Simulation summary

With r2SCAN+rVV10 with independent particles and HSE06's gap, where absorption reaches 1 per μm, we obtain for In8TeS7 in R3m an optical absorption edge taken at α = 1 μm⁻¹ of 1.69 eV. Calculations on BiF5Sn in C2/c, no. 15 with r2SCAN meta-GGA yield a convex hull distance ΔE_hull of 93 meV per atom, a cohesive energy E_c of 3.85 eV atom⁻¹, a ρ of 5.01 g/cc and an E_form (SOC) of -2.340 eV atom⁻¹. With r2SCAN with HSE06 band edges, we obtain for a substitutional strontium impurity at the silver site in AgBaFSe in P4/nmm, no. 129 (in the growth that favours it most) (remark: further charges may be stable) an energy of formation for net charge +1 with the electron chemical potential at the VBM of 0.90 eV and an energy of formation for net charge -1 with the electron chemical potential at the VBM of 5.57 eV. With optB86b-vdW, we obtain for CrIr3 in Pm-3m, no. 221 (+2% uniaxial strain along [111]) a mean atomic volume of 13.9 Å^3/atom. Calculations on FeNi2Te4 in C2/m with DFT (PBEsol) yield a ⟨d_NN⟩ (Ni site, 7-fold coordination) of 2.613 Å. Calculations on lithium permanganate in Cmcm, no. 63 with r2SCAN meta-GGA yield an elastic stiffness C11 of 99.5 GPa, an elastic stiffness C12 of 22.3 GPa, an elastic stiffness C13 of 19.8 GPa, an elastic stiffness C22 of 63.5 GPa, an elastic stiffness C23 of 13.9 GPa and an elastic stiffness C33 of 39.8 GPa. With SevenNet-0 (machine-learned potential), we obtain for spinel MgO4V2 (+1.6% uniaxial strain along [001], other dimensions held) (remark: not the ground state) a lowest optical phonon frequency at Γ (imaginary shown as negative) of -67.91 cm⁻¹. With r2SCAN+rVV10, we obtain for CuSe2(101)/TiW(100) [bcc (100)] a separation work of 4.51 J m-2, a shortest film–substrate distance of 2.50 Å and a work function of CuSe2 minus that of TiW of 1.45 eV. With r2SCAN meta-GGA, we obtain for Ge2O6Zr in P-31m, no. 162 (at 300 K) a median free path of the heat carriers of 54 nm, a median group velocity of heat-carrying phonons of 4.2 km s⁻¹ and a median τ of heat-carrying phonons of 11 ps. Calculations on MnS6Ta2 in P-1, no. 2 with r2SCAN+U+rVV10 (remark: without LO-TO splitting) yield a top zone-centre optical mode of 411 cm⁻¹. Calculations on I7Mn3Se in P3m1, no. 156 with HSE06 hybrid DFT yield a highest Mn on-site moment magnitude within atom-centered spheres of 4.29 μB, a highest Se on-site moment magnitude within atom-centered spheres of 0.47 μB and a highest I on-site moment magnitude within atom-centered spheres of 0.13 μB. With DFT-LDA, we obtain for caesium lead bromide in R-3c, no. 167 (-1.5% biaxial strain in the (0001) plane) (remark: without LO-TO splitting) a top zone-centre optical mode of 173 cm⁻¹.